Q: What does an optimally tuned hybrid (PBE-based, with a spin-orbit correction) give for Ag3Cu3P2S8 [P1]?
A: The computed E_g^dir − E_g (optimally tuned hybrid) is 0.16 eV.

Task: estimate the an optimally tuned hybrid (PBE-based) result for Tb2Ti2O5S2 [I4/mmm] (remark: 4f levels left out).
Answer: computed E_g^dir − E_g (optimally tuned hybrid) 0.00 eV, short-range HFX fraction α_SR (tuned) 30.5 % and WF spread Ω for the orbital used to tune the hybrid 2.27 Å²

Q: What does an optimally tuned hybrid (PBE-based, with a spin-orbit correction) give for Ba2Ta2O7 [Cmcm]?
A: The computed E_g^dir − E_g (optimally tuned hybrid) is 0.00 eV.